First-principles data

With r²SCAN+rVV10, we obtain for BaCaCuTe3 (Cmcm) a unit-cell volume of 749.0 Å³ and a number of atoms in the cell of 24. Calculations on 6H-perovskite Ba3O9Sb2Zn with r²SCAN+rVV10 yield a unit-cell volume (Z = 2) of 426.3 Å³. With r2SCAN meta-GGA, we obtain for CoNi2OsPt3Rh2 (#107) a cell volume of 241.4 Å³ and a number of formula units Z of 2. Calculations on Al4Rh (#166) with vdW-DF2 yield a volume of the conventional unit cell (hexagonal axes, 15 atoms) of 249.3 Å³. With vdW-DF2, we obtain for C3Ge3Si2 (#42) a conventional cell volume of 475.0 Å³ and a number of atoms in the cell of 32. With GFN1-xTB (tight binding), we obtain for Pb3SeTe2 (#164) a unit cell volume of 171.8 Å³, a number of formula units Z of 1 and a volume per atom of 28.63 Å³. With GGA-PBE, we obtain for CuGaSeTe (#123) a unit cell volume (Z = 1) of 83.84 Å³. With r2SCAN meta-GGA, we obtain for CuPt2Ta (#139) a unit-cell volume of 118.2 Å³, a number of atoms in the cell of 8 and a volume per atom of 14.77 Å³. Calculations on 1T-NbTe2 (#164) with rev-vdW-DF2 yield a volume of the unit cell of 79.47 Å³ and a number of atoms in the cell of 3. With r2SCAN meta-GGA, we obtain for Ba2F6Mg (#139) a volume of the unit cell (Z = 2) of 264.9 Å³. With r2SCAN meta-GGA, we obtain for Ho3InN (#221) a unit cell volume of 108.0 Å³ and a number of atoms in the cell of 5. Calculations on HfTa3Si2 (Fmm2) with r2SCAN meta-GGA yield a unit cell volume (24 atoms) of 396.8 Å³ and a volume per atom of 16.53 Å³. With r2SCAN meta-GGA, we obtain for Ga3In5Te8 (#5) a unit cell volume of 1024 Å³ and a number of formula units Z of 2. With GGA-PBEsol, we obtain for H2O2SSc2Se (#6) a cell volume (8 atoms) of 118.5 Å³. With LAK, we obtain for Br4KLa (#123) a conventional cell volume (Z = 1) of 207.9 Å³ and a volume per atom of 34.66 Å³. Calculations on SrMgAl3 (I-4m2) with HSE06 hybrid DFT yield a volume of the conventional unit cell of 235.6 Å³, a number of atoms in the cell of 10 and a volume per atom of 23.56 Å³. With optB86b-vdW, we obtain for HoLiO2 (#141) a volume of the unit cell (Z = 4) of 199.8 Å³. Calculations on Ta4NbMo (Amm2) with r2SCAN meta-GGA yield a unit-cell volume of 211.2 Å³, a number of formula units Z of 2 and a volume per atom of 17.60 Å³. Calculations on CsCuO (#63) with r²SCAN+rVV10 yield a conventional cell volume of 302.2 Å³ and a number of formula units Z of 4. Calculations on Ca7CoCu16O32 (#1) with r²SCAN+U yield a volume of the unit cell of 602.0 Å³ and a number of atoms in the cell of 56. With GGA-PBEsol, we obtain for ordered Mn2Ga0.5Al0.5B2 (#65) a unit cell volume (20 atoms) of 177.8 Å³. With PW91, we obtain for Al6CoCu4Ru (#10) a unit cell volume of 168.7 Å³, a number of atoms in the cell of 12 and a volume per atom of 14.06 Å³. With PET-OMat-S (machine-learned potential), we obtain for Cu4InMg (#216) a unit cell volume of 351.5 Å³ and a number of formula units Z of 4. With r2SCAN meta-GGA, we obtain for Hf4Ti3IrSi8 (Pm) a unit cell volume (Z = 1) of 250.6 Å³ and a volume per atom of 15.66 Å³. Calculations on LiPd2Pt (#65) with GGA-PBEsol yield a unit cell volume (Z = 2) of 111.2 Å³ and a volume per atom of 13.91 Å³. With SevenNet-l3i5+D3(BJ) (machine-learned potential), we obtain for ClLiO2 (#138) a conventional cell volume of 219.3 Å³ and a number of formula units Z of 4. With GGA-PBEsol, we obtain for Nb5Si4Ta (#83) a unit cell volume of 155.7 Å³ and a number of formula units Z of 1. With GGA-PBE, we obtain for fcc Ru a unit-cell volume of 55.32 Å³, a number of atoms in the cell of 4 and a volume per atom of 13.83 Å³. With PET-MAD-S 1.6 (machine-learned potential), we obtain for NaSeTeY (#160) a volume of the conventional unit cell (hexagonal axes, Z = 3) of 341.2 Å³ and a volume per atom of 28.44 Å³. With r²SCAN+rVV10, we obtain for AgBr6SrY (#163) a volume of the conventional unit cell (18 atoms) of 586.3 Å³. With PET-OMAD-S (machine-learned potential), we obtain for Pt7Zr (#225) a unit cell volume (32 atoms) of 493.9 Å³ and a volume per atom of 15.44 Å³. Calculations on InOPSe2Te (#1) with GGA-PBEsol yield a unit-cell volume (6 atoms) of 156.4 Å³.